Calculated properties

When TaCs2Br5Cl (space group #107) is calculated with r2SCAN+rVV10, the principal component of the electric field gradient at the cesium site is -2.03 ×10²¹ V/m², the electric field gradient asymmetry η at the cesium nucleus is 0.66, the size of the Cs NMR quadrupolar coupling C_Q is 0.169 MHz, the highest pure quadrupole resonance frequency of cesium is 0.034 MHz, the principal component of the electric field gradient at the tantalum site is 16.3 ×10²¹ V/m² and the electric field gradient asymmetry η at the tantalum nucleus is 0.00.
When silver bismuth selenide (space group #166) is calculated with r2SCAN+rVV10, the effective hole mass parallel to the ab plane is 1.1 mₑ and the hole mass parallel to the c-axis is 1.1 mₑ.
We ran DFT-r2SCAN on Gd2S3-type yttrium oxide and found that its electron–LO-phonon coupling constant α_e is 2.25, its polaron binding energy E_pol (electron) is 153 meV, its e⁻ polaron eff. mass is 1.1 mₑ and its effective LO phonon energy ħω_LO is 66 meV.
When RuNaRbO4 (space group #11) is calculated with DFT-r2SCAN, the Ru–O nearest-neighbor distance is 1.75 angstrom, the Na–O nearest-neighbor distance is 2.36 angstrom and the Rb–O nearest-neighbor distance is 2.78 angstrom.
When TiNb2HfO8 (space group #44) is calculated with MACE-MPA-0 (machine-learned potential), the bulk elastic modulus is 194 GPa.
We ran r2SCAN+rVV10 on YRbTe2 (space group #166) and found that its D_calc is 4.85 g/cc, its decomposition energy ΔE_d (compound minus competing phases) is -140 meV per atom and its cohesive energy (E_coh) is 4.21 eV per atom.
We ran r2SCAN+rVV10 on squaric acid (C4H2O4) and found that its effective mass of electrons is 1.60 mₑ.
When nickel metavanadate (space group #12) is calculated with PBEsol+DMFT, the largest long-lived d-shell local moment in the paramagnetic state is 1.769 μB and the largest instantaneous d-shell moment m_inst is 1.844 μB.
We ran DFT-r2SCAN on Al2Ni5Sc (space group #139) and found that its density of states at the Fermi level is 0.33 per eV per atom.
When Fm-3m LaTe(100) on Fddd Ag2SeO4(111) is calculated with r2SCAN+rVV10 with HSE06 band edges (remark: this method failed a lab check: a barrier's change between two metals on one substrate), the Schottky barrier height for electrons is -0.212 eV and the Schottky barrier height for holes is 2.25 eV.
When Sr8CuZn2 (space group P-1) is calculated with DFT-r2SCAN, the 3d-projected electron count per Cu site in the occupied bands is 9.9, the occupied Cu 3d band centre relative to the VBM is -3.08 eV, the 3d-projected electron count per Zn site in the occupied bands is 10 and the occupied Zn 3d band centre relative to the VBM is -7.33 eV.
When Zn on Te's site in ZnTe (space group F-43m) (in the growth that favours it most) is calculated with r2SCAN+rVV10 with HSE06 band edges, the formation energy (charge -4, Fermi level at VBM) is 10.98 eV.